First-principles data

[PBEsol] Heusler YPd2Sb: unit cell volume (Z = 4) = 302.4 Å³, volume per atom = 18.90 Å³
[r2SCAN] Na2Cu2ZrS4 in C2/m: cell volume V = 331.9 Å³, number of atoms in the cell = 18, volume per atom = 18.44 Å³
[r²SCAN+rVV10] Bi2STeSe in P2/m: conventional cell volume = 300.4 Å³, number of atoms in the cell = 10
[SevenNet-l3i5 (machine-learned potential)] CaPtP in P63/mmc: cell volume (6 atoms) = 121.9 Å³
[r2SCAN] LuCuB5O10 in Ibam: volume of the unit cell (68 atoms) = 658.9 Å³
[r2SCAN] Au2GaGe3As in Pmma: unit cell volume = 604.0 Å³, number of formula units Z = 4, volume per atom = 21.57 Å³
[r2SCAN] Ca2NH in Fd-3m: volume of the conventional unit cell = 1018 Å³, number of atoms in the cell = 64
[PET-MAD-S 1.6 (machine-learned potential)] BaI2 in P-62m: cell volume (9 atoms) = 380.9 Å³
[BEEF-vdW] hexagonal perovskite Ba5Nb4O15: cell volume V (24 atoms) = 356.6 Å³
[HSE06] Ti2VTa2C5 in Cm: cell volume = 203.1 Å³, number of atoms in the cell = 20, volume per atom = 10.15 Å³
[PBEsol] MgBePb2As4 in I-4: volume of the unit cell = 412.7 Å³, number of atoms in the cell = 16
[r2SCAN] B2PAs in I-42d: unit cell volume (16 atoms) = 201.9 Å³, volume per atom = 12.62 Å³
[TM] GaAl4N2As3 in I-4m2: unit-cell volume (Z = 2) = 332.7 Å³, volume per atom = 16.63 Å³
[r2SCAN] Na2MoOF5 in I4mm: volume of the conventional unit cell = 278.8 Å³, number of atoms in the cell = 18
[SevenNet-0 (machine-learned potential)] Mo2Ga3Si in Fdd2 (remark: doubtful: it relaxed to a cell whose proportions differ from the given one's by over 8%): volume of the unit cell = 772.0 Å³, number of formula units Z = 8, volume per atom = 16.08 Å³
[r²SCAN+rVV10] CuSbCl in P-3m1: conventional cell volume (6 atoms) = 143.5 Å³, volume per atom = 23.91 Å³